| Crystal | Functional | Remark | Result |
|---|---|---|---|
| a-Hf0.82Y0.1La0.08O1.91 | r2SCAN+rVV10 | a learned potential made the glass | specific heat capacity in the harmonic approximation at 100 K 0.122 kJ/(kg K); specific heat capacity in the harmonic approximation at 150 K 0.180 kJ/(kg K); specific heat capacity in the harmonic approximation at 200 K 0.225 kJ/(kg K); specific heat capacity in the harmonic approximation at 250 K 0.259 kJ/(kg K); specific heat capacity in the harmonic approximation at 300 K 0.283 kJ/(kg K); specific heat capacity in the harmonic approximation at 400 K 0.314 kJ/(kg K) |
| a-Si0.11Se0.89 | r2SCAN+rVV10 | a learned potential made the glass | specific heat capacity in the harmonic approximation at 500 K 0.331 kJ/(kg K); specific heat capacity in the harmonic approximation at 600 K 0.334 kJ/(kg K) |
| amorphous hafnium scandium oxynitride (Sc/(Hf+Sc) = 0.15, N/(N+O) = 0.5) | r2SCAN+rVV10 | a learned potential made the glass | specific heat capacity in the harmonic approximation at 500 K 0.311 kJ/(kg K); specific heat capacity in the harmonic approximation at 600 K 0.322 kJ/(kg K) |
| amorphous boron-carbon-nitrogen-hydrogen (49 at.% B, 24 at.% C, 10 at.% N and 17 at.% H, mass density 2.634 g cm⁻³) | r2SCAN+rVV10 | a learned potential made the glass; the glass is under strong stress | specific heat capacity in the harmonic approximation at 100 K 0.127 kJ/(kg K); specific heat capacity in the harmonic approximation at 150 K 0.309 kJ/(kg K); specific heat capacity in the harmonic approximation at 200 K 0.525 kJ/(kg K); specific heat capacity in the harmonic approximation at 250 K 0.746 kJ/(kg K); specific heat capacity in the harmonic approximation at 300 K 0.956 kJ/(kg K); specific heat capacity in the harmonic approximation at 400 K 1.31 kJ/(kg K) |
| a-As0.37Te0.63 | r2SCAN+rVV10 | a learned potential made the glass | specific heat capacity in the harmonic approximation at 500 K 0.228 kJ/(kg K); specific heat capacity in the harmonic approximation at 600 K 0.229 kJ/(kg K) |
| a-TeO2–Li2O–Nb2O5 (80 mol% TeO2, 10 mol% Li2O, 10 mol% Nb2O5) | r2SCAN+rVV10 | a learned potential made the glass | specific heat capacity in the harmonic approximation at 500 K 0.484 kJ/(kg K); specific heat capacity in the harmonic approximation at 600 K 0.499 kJ/(kg K) |
| a-Si0.5La0.33Ti0.17O1.84 | r2SCAN+rVV10 | a learned potential made the glass | specific heat capacity in the harmonic approximation at 500 K 0.609 kJ/(kg K); specific heat capacity in the harmonic approximation at 600 K 0.638 kJ/(kg K) |
| a-Ge0.33Si0.08Se0.29S0.3 | r2SCAN+rVV10 | a learned potential made the glass | specific heat capacity in the harmonic approximation at 500 K 0.409 kJ/(kg K); specific heat capacity in the harmonic approximation at 600 K 0.414 kJ/(kg K) |
| a-Ge0.31Si0.35Se0.34 | r2SCAN+rVV10 | a learned potential made the glass | specific heat capacity in the harmonic approximation at 100 K 0.228 kJ/(kg K); specific heat capacity in the harmonic approximation at 150 K 0.294 kJ/(kg K); specific heat capacity in the harmonic approximation at 200 K 0.335 kJ/(kg K); specific heat capacity in the harmonic approximation at 250 K 0.360 kJ/(kg K); specific heat capacity in the harmonic approximation at 300 K 0.376 kJ/(kg K); specific heat capacity in the harmonic approximation at 400 K 0.394 kJ/(kg K) |
| a-Zn0.76Sn0.18Ga0.06O1.21 | r2SCAN+rVV10 | a learned potential made the glass | specific heat capacity in the harmonic approximation at 500 K 0.530 kJ/(kg K); specific heat capacity in the harmonic approximation at 600 K 0.545 kJ/(kg K) |
| amorphous La50Ti50 oxide | r2SCAN+rVV10 | a learned potential made the glass | specific heat capacity in the harmonic approximation at 100 K 0.195 kJ/(kg K); specific heat capacity in the harmonic approximation at 150 K 0.286 kJ/(kg K); specific heat capacity in the harmonic approximation at 200 K 0.355 kJ/(kg K); specific heat capacity in the harmonic approximation at 250 K 0.404 kJ/(kg K); specific heat capacity in the harmonic approximation at 300 K 0.440 kJ/(kg K); specific heat capacity in the harmonic approximation at 400 K 0.485 kJ/(kg K) |
| amorphous Hf60Ba35Sc5 oxide | r2SCAN+rVV10 | a learned potential made the glass | specific heat capacity in the harmonic approximation at 500 K 0.326 kJ/(kg K); specific heat capacity in the harmonic approximation at 600 K 0.335 kJ/(kg K) |